Computed values

formula	space group	theory	remark	result
LuPdPb	P-62m	DFT (PBE)	-	volume of the unit cell 201.3 Å³; number of atoms in the cell 9
AuTi₄SbN₂	P-6m2	r2SCAN meta-GGA	-	volume of the unit cell (Z = 1) 111.4 Å³
As$_2$O$_7$Sn	P2$_1$/c, No. 14	r2SCAN meta-GGA	-	volume of the unit cell 560.8 Å³; number of atoms in the cell 40; volume per atom 14.02 Å³
Cs2TeO4	Pnma	r²SCANh	-	conventional cell volume 665.6 Å³; number of formula units Z 4
AlBBaF$_2$O$_3$	P-62c, No. 190	PET-OMAD-S (machine-learned potential)	-	volume of the conventional unit cell (Z = 2) 191.6 Å³
Nb$_2$PdPt$_3$Ti$_6$	I4mm, No. 107	GAM	-	unit cell volume (24 atoms) 395.2 Å³; volume per atom 16.47 Å³
Cs$_2$MnO$_2$	I4/mmm, No. 139	r²SCAN+rVV10	-	unit-cell volume (10 atoms) 264.0 Å³
O$_3$PbTi	P4mm, No. 99	optB88-vdW	-	volume of the unit cell (Z = 1) 64.85 Å³
As$_2$BeRb$_4$	R-3m, No. 166	r2SCAN meta-GGA	-	unit cell volume (hexagonal axes, 21 atoms) 810.8 Å³
Sc3Ga	I4/mmm	SevenNet-0 (machine-learned potential)	doubtful: it relaxed to a cell whose proportions differ from the given one's by over 8%	volume of the conventional unit cell (8 atoms) 170.4 Å³; volume per atom 21.30 Å³
B$_2$BaO$_6$Sc	R-3, No. 148	SevenNet-0 (machine-learned potential)	-	cell volume V (hexagonal axes) 409.0 Å³; number of formula units Z 3
Li2SiO3	Cmc21	vdW-DF-cx	-	cell volume 239.0 Å³; number of atoms in the cell 24